Calculated properties

Compound & Symmetry & Case & Functional & Remark & Result \\
\hline
NiCs$_{2}$IClBr$_{2}$ & Pm & - & r²SCAN+rVV10 & doubtful & harmonic mean of the directional hole effective masses 9.116 m0 \\
C$_{12}$H$_{16}$CoN$_{6}$O$_{2}$S$_{2}$ & P$\bar{1}$ & - & r²SCAN+rVV10 & - & electron effective mass m* 22.00 m0 \\
In$_{5}$ZnMg$_{8}$ & I$\bar{4}$ & - & r2SCAN meta-GGA & - & V/N 23.1 Å3/atom \\
RbLiMoO4 & P63 & - & r2SCAN meta-GGA & - & calculated energy gap 4.96 eV \\
Sr$_{15}$SnC$_{16}$N$_{32}$ & R3m & - & B3LYP & - & calculated fundamental gap including spin–orbit effects 4.26 eV; crystal density 3.05 g cm⁻³ \\
ZnTa2O6 & P42/mnm & holes & r²SCAN with spin–orbit coupling & - & Seebeck coefficient S at T = 600 K and doping concentration 1e+18 cm⁻³ 700 μV K⁻¹; Seebeck coefficient S at T = 600 K and doping concentration 1e+19 cm⁻³ 502 μV K⁻¹; Seebeck coefficient S at T = 600 K and doping concentration 1e+20 cm⁻³ 309 μV K⁻¹; Seebeck coefficient S at T = 600 K and doping concentration 1e+21 cm⁻³ 149 μV K⁻¹ \\
SnAu$_{4}$Sb$_{3}$ & Pm$\bar{3}$m & (100) surface plane, outermost layer Au$_{2}$Sb$_{2}$, subsurface Au$_{2}$SnSb and, on the other side, outermost layer Au$_{2}$SnSb, subsurface Au$_{2}$Sb$_{2}$ & r2SCAN meta-GGA & - & average surface energy 0.45 J m-2; mean direction-averaged surface stress (tensile positive) 0.9 N/m \\
SnAuAg$_{2}$S$_{4}$ & I$\bar{4}$2m & - & r2SCAN meta-GGA & - & product of resistivity and electron mean free path along the least favourable axis 28.9 ×10⁻¹⁶ Ω m² \\
SiP & C2/m & +3% uniaxial strain along [010] & PET-MAD-S 1.6+D3(BJ) (machine-learned potential) & - & lowest optical phonon frequency at Γ (imaginary shown as negative) 93.53 cm⁻¹ \\
BiIn$_{4}$Pd$_{15}$ & P4/mmm & - & r2SCAN meta-GGA & - & electronic density of states at the Fermi level N(E$_{F}$) 0.62 per eV per atom \\
Co$_{4}$La$_{2}$GeSi$_{3}$ & P4mm & - & r2SCAN meta-GGA & - & V/N 16.5 Å3/atom \\
VBiKBr$_{6}$ & P$\bar{3}$1c & - & HSE06 hybrid DFT & - & maximum absolute local magnetic moment on V (atomic-sphere integration) 2.60 μ_B \\